DFT results

Compound	Symmetry	Case	Functional	Remark	ΔE‡_diss(H₂*, r²SCAN) [eV]	Activation barrier Ea for dissociative adsorption of H₂(g) calculated with the r2SCAN functional [eV]	r2SCAN TS energy for H₂ dissociation relative to the gas-phase molecule and clean surface [eV]
Ca₂Ga₂O₅ (calcium gallium oxide)	Ima2	(0 1 0) surface plane	DFT-r2SCAN	on (010), nearest to Ga and O	0.35	0.238	0.24